Calculated properties

When W2Ru3Al in P4/mmm is calculated with r²SCAN, the conventional cell volume (Z = 1) is 85.50 Å³.
When Li3RuO3 in P1 is calculated with r²SCAN, the conventional cell volume is 121.1 Å³, the number of atoms in the cell is 14 and the volume per atom is 8.650 Å³.
We ran PBEsol on Fe3 Mn2 Ni1 in P4/mmm and found that its conventional cell volume (Z = 1) is 64.48 Å³ and its volume per atom is 10.75 Å³.
When H3 Ni1 Tb1 in Cmcm is calculated with PBE, the conventional cell volume is 189.6 Å³ and the number of atoms in the cell is 20.
When Ca1 Ge3 Se4 in Pm is calculated with HSEsol, the conventional cell volume (8 atoms) is 188.4 Å³.
When AlInGa2P3As in Cm is calculated with r²SCAN, the conventional cell volume is 355.0 Å³, the number of formula units Z is 2 and the volume per atom is 22.18 Å³.
When As6 B1 Ga2 Sb3 in P3m1 is calculated with r2SCAN+D3(BJ), the conventional cell volume is 311.2 Å³, the number of formula units Z is 1 and the volume per atom is 25.93 Å³.
We ran BLYP on hexagonal cadmium sulfide and found that its conventional cell volume is 110.9 Å³ and its number of formula units Z is 2.
When La3TeO3 in R-3 is calculated with PBEsol, the conventional cell volume (hexagonal axes, Z = 6) is 961.9 Å³.
We ran SevenNet-0 (machine-learned potential) on Ba1 I1 Sb1 Sr1 in R3m and found that its conventional cell volume (hexagonal axes, 12 atoms) is 521.5 Å³.
We ran LDA on CdGe2O2Br2 in C2/m and found that its conventional cell volume (14 atoms) is 271.1 Å³.
When F3 Nb1 Rb1 in Pm-3m is calculated with PBE+rVV10L (remark: doubtful: a missing or small moment may come from starting with too little spin, or none), the conventional cell volume is 81.63 Å³ and the number of formula units Z is 1.
We ran r²SCAN on Ta5Fe in P4/mmm and found that its conventional cell volume (6 atoms) is 101.4 Å³.
We ran PBEsol on Mn3 N1 Pt1 in P-4m2 and found that its conventional cell volume is 56.38 Å³ and its number of atoms in the cell is 5.
We ran HSE06 on Li2 S2 Si1 Te2 Zn1 in C2 and found that its conventional cell volume is 374.7 Å³ and its number of formula units Z is 2.
We ran r²SCAN on Cu2 La1 V2 in P-3m1 and found that its conventional cell volume (15 atoms) is 272.9 Å³.